Q: What does r2SCAN give for orthorhombic Cu1 K1 S4 Tb2 in Cmcm?
A: The square root of the a-axis mean-square displacement of K at 298 K is 0.113 Å, the root mean square displacement (RMSD) of K along the crystallographic b axis at 298 K is 0.113 Å, the 298 K rms displacement ⟨u_c²⟩^(1/2) of potassium atoms is 0.162 Å, the square root of the a-axis mean-square displacement of Tb at 298 K is 0.078 Å, the root mean square displacement (RMSD) of Tb along the crystallographic b axis at 298 K is 0.087 Å and the 298 K rms displacement ⟨u_c²⟩^(1/2) of terbium atoms is 0.085 Å.

Q: What does r2SCAN give for hexagonal Au1 O2 Sc1 in P63/mmc?
A: The B/G ratio is 3.40, the longitudinal acoustic velocity is 5.03 km/s, the shear sound velocity is 2.31 km/s, the Debye-averaged speed of sound is 2.61 km/s, the Debye temperature θ_D is 324 K and the κ_ph,min is 0.93 W m⁻¹ K⁻¹.

Task: estimate the r2SCAN result for tetragonal Ga1 Ge3 Pt4 Y2 in P-4m2.
Answer: Y 4d contribution to N(E_F) in states per eV per Y atom 0.71, Pt 5d contribution to N(E_F) in states per eV per Pt atom 0.38, Ga 4s contribution to N(E_F) in states per eV per Ga atom 0.036, Ga 4p contribution to N(E_F) in states per eV per Ga atom 0.34, Ge 4s contribution to N(E_F) in states per eV per Ge atom 0.031 and Ge 4p contribution to N(E_F) in states per eV per Ge atom 0.37

Q: What does r²SCAN+rVV10 give for the Ti3B4(001)/Dy(0001) interface?
A: The work of interfacial separation is 2.40 J/m², the minimum atom–atom distance between film and substrate is 3.10 Å and the ΔΦ (Ti3B4 relative to Dy) is 0.65 eV.